Calculated properties

compound	symmetry	system	functional	remark	m<sub>e</sub>* [m_e]
Ca3 Cu2 O6 Sr1	Cm	-	DFT-r2SCAN	-	2.10
Ba3 S4 Sn1	Pmm2	-	HSE12s+SOC	-	0.39
Mg1 Pb1 S3 Se1 Sn2	Cm	fixed PbCdSn<sub>2</sub>SeS<sub>3</sub> cell	DFT-r2SCAN	-	0.31
beta-CaCr<sub>2</sub>O<sub>4</sub>	-	-	r2SCAN+U	-	9.70
Hg1 I6 K2 Pa1	R3	-	r2SCAN+rVV10	-	17.00
Cl3 Cs2 Tl1	R-3c	-	r2SCAN+rVV10	-	0.91
Ac2 O5 Tc1	I4/m	-	DFT-r2SCAN	-	7.70
Ga1 Ge1 K1 O4	P31c	-	DFT-r2SCAN	-	0.42
Ag1 F3 Pd1	P2<sub>1</sub>/m	-	DFT-r2SCAN	-	1.90
Fe1 Rb2 Se2	Ibam	-	r2SCAN+rVV10	doubtful	1.88
Li1 N9 Na2	C2/m	-	DFT-PBEsol	doubtful	1.71
Cd2 Hg4 S5 Se1	Cm	-	AM05	doubtful: the gap is so narrow that the bands may be inverted	0.03
Li1 Na1 Te1	F-43m	-	AK13	-	0.54
Ga2SbS4	P4/nnc	-	DFT-r2SCAN	-	2.90
Ag1 Al1 Se1 Te1	I2<sub>1</sub>2<sub>1</sub>2<sub>1</sub>	-	DFT-PBEsol	-	0.11
C<sub>10</sub>H<sub>16</sub>MnO<sub>9</sub>S	P2<sub>1</sub>	-	r2SCAN+rVV10	-	5.80
Cl9 Cs5 Nb2 S4	Immm	-	r2SCAN+rVV10	-	5.60
Ag2 Ge1 Mg1 S4	I-4	-	DFT-r2SCAN	-	0.24
Hg1 Mg3 Se3 Te1	P3m1	-	DFT-r2SCAN	-	0.14
As1 Cd1 Ge1 P1	Cc	-	DFT-r2SCAN	-	0.07
C4 Cd1 Hg1 N4 S2 Se2	C2	-	DFT-r2SCAN	-	1.27
Cu2 O2 Sr1	I4<sub>1</sub>/amd	+2% biaxial strain in (100), no Poisson relaxation	DFT-HSE06	-	1.14
S1 Se1 Sn1	P6<sub>3</sub>mc	-	r2SCAN+rVV10	-	0.37
Be2 Hg1 S1 Se2	P3m1	-	DFT-HSE06	-	0.19
H2 I4 K1 Tl1	I422	-	DFT (LDA)	doubtful	0.31
As1 Ga1 O3	R3m	-	mTASK	-	0.36
K2Tb2US6	C2/m	-	r2SCAN+rVV10	-	25.00
C<sub>6</sub>H<sub>14</sub>N<sub>4</sub>	C2/c	-	r2SCAN+rVV10	-	4.60
C10H9Cl2HgN3	P-1	-	r2SCAN+rVV10	-	1.50
Mg3 Se7 Zn4	R3m	-	DFT-HSE06	-	0.16
Al4 La4 O15 Sr1 Ti1	Pmma	-	DFT-r2SCAN	-	2.00
HPC-Bi<sub>2</sub>O<sub>3</sub>	-	-	DFT-PBEsol	-	0.41